{"compound": "NaLi3Se2", "space_group": "P-4m2", "method": "HSE06", "theoretical minimum direct band gap [eV]": 3.925, "directionally averaged hole effective mass (harmonic mean) [m0]": 0.676}
{"compound": "BaDyFe2O5", "space_group": "Pmma, no. 51", "method": "r²SCAN+U", "remark": "4f levels left out; 4f moments left out", "linear pressure coefficient of Eg [meV/GPa]": -19.5, "theoretical band gap volume deformation potential [eV]": 2.69, "theoretical dE_g^dir/d ln V [eV]": 2.80, "d ln μ/d ln V of the magnetic moment μ": 0.17, "hydrostatic bulk modulus [GPa]": 138}